1. Co4La2SrBaO10 (I4/mmm): PBEsol+DMFT long-time d-shell moment in the paramagnet (maximum over sites) 2.965 μB, max. instantaneous d moment 3.048 μB
2. Pd3V (Pm-3m), +1% biaxial strain in the (001) plane: PBEsol+DMFT long-time d-shell moment in the paramagnet (maximum over sites) 1.737 μB, max. instantaneous d moment 2.440 μB, quasi-particle mass in units of the bare band mass 2.633
3. Ni4In (Imma): PBEsol+DMFT long-time d-shell moment in the paramagnet (maximum over sites) 0.225 μB, max. instantaneous d moment 1.014 μB, quasi-particle mass in units of the bare band mass 1.962
4. In2ZnNiRh4 (P4/mmm), Zn-site Hg (HgZn), 1 in 4: PBEsol+DMFT long-time d-shell moment in the paramagnet (maximum over sites) 0.783 μB, max. instantaneous d moment 1.154 μB
5. CaIrO3 (P6322), Rh substituting for Ir, 1 in 6: PBEsol+DMFT long-time d-shell moment in the paramagnet (maximum over sites) 0.000 μB, max. instantaneous d moment 1.143 μB
6. Ag2Co5Ir (Amm2): PBEsol+DMFT long-time d-shell moment in the paramagnet (maximum over sites) 1.576 μB, max. instantaneous d moment 1.848 μB
7. NbScSi (P4/nmm): PBEsol+DMFT long-time d-shell moment in the paramagnet (maximum over sites) 0.104 μB, max. instantaneous d moment 1.721 μB, quasi-particle mass in units of the bare band mass 1.034
8. In2CuNi5 (R-3m): PBEsol+DMFT long-time d-shell moment in the paramagnet (maximum over sites) 0.254 μB, max. instantaneous d moment 1.020 μB, quasi-particle mass in units of the bare band mass 1.600